DFT results

With LDA, we obtain for Li2MgZnAs2 (P-4m2, no. 115) a unit-cell volume (6 atoms) of 105.3 Å³. Calculations on SrNiPb2 (Cmcm, no. 63) with PBEsol yield a unit-cell volume (16 atoms) of 416.1 Å³. With GFN1-xTB (tight binding), we obtain for In3GaN3As (Amm2, no. 38) a unit-cell volume of 289.7 Å³ and a number of formula units Z of 2. With r²SCAN, we obtain for Ti2Cu3NiAl2 (Pn-3m, no. 224) a unit-cell volume of 210.3 Å³ and a number of atoms in the cell of 16. Calculations on NdTe2 (P4/nmm) with r2SCAN0 yield a unit-cell volume of 184.4 Å³, a number of atoms in the cell of 6 and a volume per atom of 30.73 Å³. With r²SCAN, we obtain for cubic AlSb a unit-cell volume (Z = 4) of 235.7 Å³. Calculations on K5Na5Ga2O8 (P21) with r²SCAN yield a unit-cell volume of 640.8 Å³, a number of formula units Z of 2 and a volume per atom of 16.02 Å³. Calculations on Ba2OCl2 (Ibam, no. 72) with LDA yield a unit-cell volume (Z = 4) of 533.3 Å³ and a volume per atom of 26.67 Å³. With PBEsol, we obtain for RbNaCuP (P21/m, no. 11) a unit-cell volume of 202.0 Å³ and a number of formula units Z of 2. With PET-OMAD-S+D3(BJ) (machine-learned potential), we obtain for PbSiO4 (Cmmm, no. 65) a unit-cell volume of 128.3 Å³ and a number of atoms in the cell of 12. Calculations on La6GeSb2S3 (C2/m, no. 12) with r2SCAN+rVV10 yield a unit-cell volume (24 atoms) of 704.4 Å³. With PBEsol, we obtain for NiPtSn (P21/m, no. 11) a unit-cell volume of 95.42 Å³ and a number of atoms in the cell of 6. With r²SCAN, we obtain for UCuSb (P63/mmc, no. 194) (remark: doubtful: this method may have relaxed the cell to another structure than the given one) a unit-cell volume of 122.5 Å³ and a number of formula units Z of 2. With RPBE, we obtain for Hg2Zn2S3Se (Pm, no. 6) a unit-cell volume of 199.1 Å³ and a number of atoms in the cell of 8. With r2SCAN0, we obtain for rorisite (CaClF) (P4/nmm, no. 129) a unit-cell volume of 102.0 Å³ and a number of atoms in the cell of 6. Calculations on MgRhPtAl (F-43m, no. 216) with PET-OMat-S (machine-learned potential) yield a unit-cell volume (16 atoms) of 232.9 Å³.